formula	method	remark	electronic contribution to the film's out-of-plane dielectric constant
Fm-3m MgO(100) on P42/mnm MoO2(001)	r2SCAN+rVV10	this method missed its lab check	3.02
hexagonal Co (10-11) covered by orthorhombic perovskite YScO3 (001), which rearranged	r2SCAN+rVV10	this method missed its lab check	4.44
1L-WS2 covered by cubic SrF2 (111)	r2SCAN+rVV10	this method missed its lab check	2.18
hexagonal WN (0001) covered by polar orthorhombic ZrO2 (210)	r2SCAN+rVV10	this method missed its lab check	4.98
rutile-type RuO2 (100) covered by t-ZrO2 (100) (distorted by relaxation)	r2SCAN+rVV10	this method missed its lab check	5.26
C2/c Nb2O5(100) on P-6m2 WN(0001)	r2SCAN+rVV10	this method missed its lab check	5.79
R-3c Ga2O3(0001) on Fm-3m Ni(111)	r2SCAN+rVV10	this method missed its lab check	3.95